First-principles data

| Crystal | Symmetry | Case | Method | Remark | Result |
|---|---|---|---|---|---|
| Cs2SeI | I4/mmm, No. 139 | - | r2SCAN+rVV10 | - | average Bader volume of Cs 39.1 Å³; average Bader volume of Se 42.7 Å³; average Bader volume of I 51.1 Å³ |
| rubidium titanium oxide Rb2Ti6O13 | C2/m, No. 12 | - | r2SCAN meta-GGA | - | Rb 4p PDOS per atom integrated over occupied states 6.0; barycentre of the filled part of the Rb 4p band referenced to the valence band edge E_v -8.35 eV; Ti 3d PDOS per atom integrated over occupied states 2.0; barycentre of the filled part of the Ti 3d band referenced to the valence band edge E_v -2.96 eV; O 2p PDOS per atom integrated over occupied states 4.9; barycentre of the filled part of the O 2p band referenced to the valence band edge E_v -2.16 eV |
| Co-Rh-Pt compound CoRh2Pt6 | C2/m, No. 12 | - | r2SCAN meta-GGA | - | nearest-neighbour bond length d(Rh–Pt) 2.66 Å; nearest-neighbour bond length d(Co–Pt) 2.67 Å |
| lanthanum osmium oxide LaOsO5 | C2/c, No. 15 | - | r2SCAN meta-GGA | - | nearest-neighbour bond length d(Os–O) 1.77 Å; nearest-neighbour bond length d(La–O) 2.38 Å |
| strontium palladium germanide SrPd6Ge4 | P-6m2, No. 187 | - | r2SCAN meta-GGA | - | N_4d(E_F) of Sr in states/(eV·Sr atom) 0.36; N_4d(E_F) of Pd in states/(eV·Pd atom) 0.22; N_4s(E_F) of Ge in states/(eV·Ge atom) 0.037; N_4p(E_F) of Ge in states/(eV·Ge atom) 0.37 |
| La-Rh-Pt compound La8RhPt2 | C2/m, No. 12 | - | r2SCAN meta-GGA | - | N(E_F) with SOC 0.94 per eV per atom; atomization energy per atom with SOC 4.85 eV atom⁻¹ |
| Fe-Co-Mn-Ni compound Fe3CoMnNi | P4mm, No. 99 | - | PET-OMat-S (machine-learned potential) | - | formation enthalpy 0.05 eV atom⁻¹ |
| zirconium aluminum silicide Zr2Al5Si | Pbam, No. 55 | - | r2SCAN meta-GGA | - | average volume per atom 16.8 Å3/atom |
| Sc5Pt4Si6 | Immm | - | r2SCAN meta-GGA | - | real part of the dielectric function at 633 nm 11; dielectric loss factor ε″ at 633 nm wavelength 18 |
| MoO3 | P63/m | - | r2SCAN+U | - | G 28 GPa; E-modulus 69 GPa |
| SrPbAc2O6 | R3 | - | r2SCAN+SOC | - | energy separation of the spin-split valence bands 12 meV; spin-splitting coefficient α_VB 0.17 eV Å; spin splitting of the conduction band 1 meV; spin-splitting coefficient α for conduction electrons 0.09 eV Å |
| Be2Sn2As3P | C2, No. 5 | substitutional chromium impurity at the tin site, in the growth that favours it most | r2SCAN with HSE06 band edges | - | defect formation enthalpy with the Fermi energy at midgap 1.50 eV |
| Rb2TeO2F4 | C2/m, No. 12 | - | r2SCAN meta-GGA | - | mean nearest-neighbour distance of O 1.802 Å |
| cadmium tin selenide Cd3SnSe4 | I-42m, No. 121 | (100) surface, 15.6 Å film | HISS | doubtful: it includes the strain energy of another functional's geometry | surface energy γ 0.60 J/m² |
| chromium uranium oxide CrUO4 | Pbcn, No. 60 | - | r2SCAN+U | - | mean Bader effective charge Q_B of Cr 1.90 e; mean Bader effective charge Q_B of U 2.91 e; mean Bader effective charge Q_B of O -1.20 e |
| calcium gold aluminum silicide CaAu2AlSi | I-4m2, No. 119 | - | r2SCAN meta-GGA | - | G 27.8 GPa; E-modulus 75.7 GPa; Poisson's ratio 0.36; ρ 8.26 g cm⁻³; bulk modulus (K) 90.4 GPa; elastic anisotropy index Aᵁ 0.51 |